NiScIO6 [P-31c] by DFT-r2SCAN -> average atomic basin volume of nickel from Bader analysis 9.7 Å3, average atomic basin volume of scandium from Bader analysis 8.3 Å3, average atomic basin volume of iodine from Bader analysis 8.4 Å3, average atomic basin volume of oxygen from Bader analysis 12.5 Å3
BaAg2SiSe3S [Cm] by r2SCAN+rVV10 -> average atomic basin volume of silver from Bader analysis 22.6 Å3, average atomic basin volume of barium from Bader analysis 26.7 Å3, average atomic basin volume of silicon from Bader analysis 7.4 Å3, average atomic basin volume of selenium from Bader analysis 30.7 Å3, average atomic basin volume of sulfur from Bader analysis 27.8 Å3
La2Pt3AgGe4 [P-4m2] by DFT-r2SCAN -> average atomic basin volume of lanthanum from Bader analysis 21.4 Å3, average atomic basin volume of platinum from Bader analysis 23.4 Å3, average atomic basin volume of silver from Bader analysis 18.9 Å3, average atomic basin volume of germanium from Bader analysis 16.5 Å3
Rb4PdP2S8 [P-1] by r2SCAN+rVV10 -> average atomic basin volume of rubidium from Bader analysis 27.9 Å3, average atomic basin volume of palladium from Bader analysis 19.8 Å3, average atomic basin volume of phosphorus from Bader analysis 10.2 Å3, average atomic basin volume of sulfur from Bader analysis 32.2 Å3
In6IrO12 [R-3] by DFT-r2SCAN -> average atomic basin volume of indium from Bader analysis 11.8 Å3, average atomic basin volume of iridium from Bader analysis 10.7 Å3, average atomic basin volume of oxygen from Bader analysis 12.6 Å3
SrInAl [Ima2] by DFT-r2SCAN -> average atomic basin volume of strontium from Bader analysis 21.1 Å3, average atomic basin volume of indium from Bader analysis 34.1 Å3, average atomic basin volume of aluminum from Bader analysis 27.1 Å3
hafnium oxide sulfate [Pnma] by DFT-r2SCAN -> average atomic basin volume of hafnium from Bader analysis 10.3 Å3, average atomic basin volume of sulfur from Bader analysis 3.4 Å3, average atomic basin volume of oxygen from Bader analysis 17.0 Å3
K2HgThI6 [R3] by r2SCAN+rVV10 -> average atomic basin volume of potassium from Bader analysis 22.8 Å3, average atomic basin volume of mercury from Bader analysis 47.5 Å3, average atomic basin volume of thorium from Bader analysis 22.9 Å3, average atomic basin volume of iodine from Bader analysis 56.8 Å3
NaDyS2 [R-3m] by DFT-r2SCAN -> average atomic basin volume of sodium from Bader analysis 9.3 Å3, average atomic basin volume of dysprosium from Bader analysis 15.5 Å3, average atomic basin volume of sulfur from Bader analysis 32.7 Å3
BaCo2Ge2 [I4/mmm] by DFT-r2SCAN -> average atomic basin volume of barium from Bader analysis 26.1 Å3, average atomic basin volume of cobalt from Bader analysis 14.8 Å3, average atomic basin volume of germanium from Bader analysis 22.6 Å3
W10Si3B3 [Fmm2] by DFT-r2SCAN -> average atomic basin volume of tungsten from Bader analysis 14.3 Å3, average atomic basin volume of silicon from Bader analysis 13.0 Å3, average atomic basin volume of boron from Bader analysis 9.0 Å3
Mg3Ni2 [R-3] by DFT-r2SCAN -> average atomic basin volume of magnesium from Bader analysis 6.9 Å3, average atomic basin volume of nickel from Bader analysis 29.8 Å3
Tl3La2BiSe6 [C2/m] by r2SCAN+rVV10 -> average atomic basin volume of thallium from Bader analysis 31.6 Å3, average atomic basin volume of lanthanum from Bader analysis 22.3 Å3, average atomic basin volume of bismuth from Bader analysis 24.2 Å3, average atomic basin volume of selenium from Bader analysis 34.7 Å3
La5Ga2Sn2 [Cmce] by DFT-r2SCAN -> average atomic basin volume of lanthanum from Bader analysis 26.7 Å3, average atomic basin volume of gallium from Bader analysis 34.1 Å3, average atomic basin volume of tin from Bader analysis 43.4 Å3
Tl2BaGeBr6 [P21/c] by r2SCAN+rVV10 -> average atomic basin volume of thallium from Bader analysis 31.7 Å3, average atomic basin volume of barium from Bader analysis 27.8 Å3, average atomic basin volume of germanium from Bader analysis 17.5 Å3, average atomic basin volume of bromine from Bader analysis 38.8 Å3
CaNiH3BP2O10 [C2/c] by r2SCAN+U -> average atomic basin volume of calcium from Bader analysis 12.1 Å3, average atomic basin volume of nickel from Bader analysis 8.7 Å3, average atomic basin volume of hydrogen from Bader analysis 1.7 Å3, average atomic basin volume of boron from Bader analysis 1.1 Å3, average atomic basin volume of phosphorus from Bader analysis 2.8 Å3, average atomic basin volume of oxygen from Bader analysis 14.3 Å3